DFT results

Compound, Symmetry, Theory, Result
CaGeO₃ perovskite, "Pnma, no. 62", LDA, unit cell volume (20 atoms) 201.2 Å³; volume per atom 10.06 Å³
GeC, "P4₂/mnm, no. 136", AM05, unit cell volume (Z = 4) 101.8 Å³; volume per atom 12.72 Å³
YGa₂N₃, "P3̄m1, no. 164", MACE-MPA-0 (machine-learned potential), unit cell volume 68.07 Å³; number of atoms in the cell 6
Co₇Ir, "Fm3̄m, no. 225", r2SCAN, unit cell volume (32 atoms) 368.3 Å³; volume per atom 11.51 Å³
LaYIr₂P₂O₂, "P4mm, no. 99", r2SCAN, unit cell volume (8 atoms) 131.8 Å³
Cd3ZnS3Te, P3m1, Stillinger-Weber (force field), unit cell volume 202.9 Å³; number of formula units Z 1
SnGe₂Se₃, "C2/m, no. 12", LDA, unit cell volume (24 atoms) 541.0 Å³; volume per atom 22.54 Å³
LaAlSi, "P6̄m2, no. 187", r2SCAN, unit cell volume 69.36 Å³; number of atoms in the cell 3; volume per atom 23.12 Å³
rock salt CdO, -, SevenNet-l3i5+D3(BJ) (machine-learned potential), unit cell volume (Z = 4) 106.9 Å³
CaZnGeSb₂, "P6̄m2, no. 187", PBEsol, unit cell volume (Z = 2) 280.3 Å³
Ba₂WO₅, "P1, no. 1", HSE06, unit cell volume (32 atoms) 627.5 Å³
Ca₂CuO₂Cl₂, "I4/mmm, no. 139", PBEsol, unit cell volume 217.9 Å³; number of formula units Z 2
C8H11N3O4, P21, r2SCAN+rVV10, unit cell volume (Z = 2) 439.4 Å³
ordered LaAl₀.₇₅Ga₀.₂₅, "C2/m, no. 12", r2SCAN, unit cell volume (16 atoms) 420.1 Å³
NbVPd₂, "P4/mmm, no. 123", AM05, unit cell volume (4 atoms) 58.63 Å³
Sc₂Pd, "Fd3̄m, no. 227", r2SCAN, unit cell volume 1928 Å³; number of atoms in the cell 96